Calculated properties

crystal & symmetry & functional & volume of the conventional unit cell [Å³] & number of formula units Z \\
\hline
TiTaMoCo9 & P4mm & EAM (force field) & 149.0 & 1 \\